Simulation summary

When the 3d core orbital of selenium in Cu₂CdGeSe₂S₂ (C2) (reference: 2H-NbSe2, in space group 194) is calculated with r²SCAN, the EB referred to the valence-band maximum (VBM) is 54.30 eV, the BE shift is 1.20 eV, the initial-state term of the binding energy shift ΔEB is 0.71 eV and the final-state contribution to the core-level shift is 0.49 eV. When the Zn 2p core level of Cd3ZnSe4 (P-43m) (reference: zinc, in space group 194) is calculated with r²SCAN, the EB referred to the valence-band maximum (VBM) is 1021.08 eV, the BE shift is -0.72 eV, the initial-state term of the binding energy shift ΔEB is -1.84 eV and the final-state contribution to the core-level shift is 1.13 eV. We ran HSE on the 3d5/2 core orbital of tin in ordered Sn₀.₅Ge₀.₅Te (Pm) and found that its EB referred to the valence-band maximum (VBM) is 483.10 eV. When the 1s core orbital of oxygen in beta-tantalum oxide nitride (P2₁/c) (reference: IrO2, in space group 136) is calculated with r²SCAN, the EB referred to the valence-band maximum (VBM) is 528.65 eV, the BE shift is -1.35 eV, the initial-state term of the binding energy shift ΔEB is -2.47 eV and the final-state contribution to the core-level shift is 1.11 eV. We ran r²SCAN on the 2p core orbital of aluminum in chalcopyrite silver aluminum disulfide (reference: aluminium, in space group 225) and found that its EB referred to the valence-band maximum (VBM) is 73.29 eV, its BE shift is 0.59 eV, its initial-state term of the binding energy shift ΔEB is -0.60 eV and its final-state contribution to the core-level shift is 1.19 eV. When the 1s core orbital of nitrogen in Al₇BN₈ (Cm) is calculated with HSE, the EB referred to the valence-band maximum (VBM) is 394.00 eV. When the 2p core orbital of magnesium in AgMg₂AlSe₄ (I4̄2m) (reference: magnesium, in space group 194) is calculated with r²SCAN, the EB referred to the valence-band maximum (VBM) is 49.70 eV, the BE shift is 0.20 eV, the initial-state term of the binding energy shift ΔEB is -1.10 eV and the final-state contribution to the core-level shift is 1.30 eV. We ran r²SCAN on the 4f core orbital of bismuth in BiGaO₃ (Pcca) (reference: bismuth, in space group 166) and found that its EB referred to the valence-band maximum (VBM) is 157.41 eV, its BE shift is 0.41 eV, its initial-state term of the binding energy shift ΔEB is -0.97 eV and its final-state contribution to the core-level shift is 1.38 eV. When the Al 2p3/2 core level of ZnAlAsS (R3m) is calculated with HSE, the EB referred to the valence-band maximum (VBM) is 72.59 eV. We ran r²SCAN on the 2p core orbital of zinc in BeZnGe₂As₄ (I4̄) (reference: zinc, in space group 194) and found that its EB referred to the valence-band maximum (VBM) is 1021.47 eV, its BE shift is -0.33 eV, its initial-state term of the binding energy shift ΔEB is -0.86 eV and its final-state contribution to the core-level shift is 0.53 eV. When the V 2p core level of TaVO5 (Pnma) (reference: vanadium, in space group 229) is calculated with r²SCAN, the EB referred to the valence-band maximum (VBM) is 514.58 eV, the BE shift is 2.48 eV, the initial-state term of the binding energy shift ΔEB is 0.60 eV and the final-state contribution to the core-level shift is 1.89 eV. When the As 3d5/2 core level of BeGeAs2 (I-42d) is calculated with HSE, the EB referred to the valence-band maximum (VBM) is 40.33 eV. We ran HSE on the 2p3/2 core orbital of zinc in IGZO (Cmcm) and found that its EB referred to the valence-band maximum (VBM) is 1016.59 eV. When the 1s core orbital of oxygen in Ag₂ZnSiO₄ (Pc) (reference: IrO2, in space group 136) is calculated with r²SCAN, the EB referred to the valence-band maximum (VBM) is 529.27 eV, the BE shift is -0.73 eV, the initial-state term of the binding energy shift ΔEB is -2.48 eV and the final-state contribution to the core-level shift is 1.76 eV. We ran r2SCAN+U on the O 1s core level of Ba5Y8Mn4O21 (I4/m) and found that its EB referred to the valence-band maximum (VBM) is 529.19 eV. When the 1s core orbital of fluorine in apatite-type S-FAP is calculated with HSE, the EB referred to the valence-band maximum (VBM) is 680.57 eV.